DFT results

With DFT (PBEsol), we obtain for TiMoGe2 (Imm2) a lowest optical phonon at the zone centre (negative if imaginary) of 64.72 cm⁻¹.

Calculations on hole-type charge carriers in BaP3 (C2/m) with HSE06 + spin-orbit coupling yield a Seebeck coefficient at 600 K (doping 1e+18 per cm³) of 695 μV/K, a Seebeck coefficient at 600 K (doping 1e+19 per cm³) of 497 μV/K, a Seebeck coefficient at 600 K (doping 1e+20 per cm³) of 305 μV/K and a Seebeck coefficient at 600 K (doping 1e+21 per cm³) of 140 μV/K.

Calculations on ScRu2Si (P4/mmm) with DFT (r2SCAN) yield a nearest neighbours (Ru–Si) of 2.63 Å and a nearest neighbours (Sc–Ru) of 2.63 Å.

With DFT (r2SCAN), we obtain for o-HfO2 (Pca21) a lattice thermal conductivity along a at 300 K by the Boltzmann equation in r2SCAN of 10.26 W/(m K), a lattice thermal conductivity along b at 300 K by the Boltzmann equation in r2SCAN of 10.44 W/(m K), a lattice thermal conductivity along c at 300 K by the Boltzmann equation in r2SCAN of 12.35 W/(m K), a free path beyond which half of the heat is carried at 300 K by the Boltzmann equation in r2SCAN of 44.6 nm, a mean lattice thermal conductivity with one isotope of each element at 300 K by the Boltzmann equation in r2SCAN of 11.06 W/(m K) and a share of the heat-carrying phonons' scattering that is by four-phonon collisions at 300 K by the Boltzmann equation in r2SCAN of 2.8 %. Experiment gives HfO2 (monoclinic, P21/c) a thermal conductivity of 1.14 W/(m K). Experiment gives HfO2 (phase not stated) a thermal conductivity of 1.73 W/(m K) (ceramic).

Calculations on ScTa4S8 (P63/mmc) with DFT (r2SCAN) yield a mean Bader charge (Sc) of 1.83 e, a mean Bader charge (Ta) of 1.68 e and a mean Bader charge (S) of -1.07 e.

Calculations on Na2CuCl4 (C2/m) with DFT (r2SCAN) yield an energy above hull of 17 meV/atom, a cohesive energy of 3.11 eV/atom and a density of 2.51 g/cm³.

With DFT (r2SCAN), we obtain for Bi4Ta2O11 (P-1) a rms displacement at 298 K (Bi, a) of 0.089 Å, a rms displacement at 298 K (Bi, b) of 0.089 Å, a rms displacement at 298 K (Bi, c) of 0.086 Å, a rms displacement at 298 K (Ta, a) of 0.069 Å, a rms displacement at 298 K (Ta, b) of 0.064 Å and a rms displacement at 298 K (Ta, c) of 0.074 Å.

Calculations on ZrSe2O6 (P-3m1) with G0W0+BSE yield a binding energy of the lowest direct exciton of 0.757 eV, an energy of the lowest bright exciton of 5.456 eV and a refractive index at 589 nm with excitons of 2.011.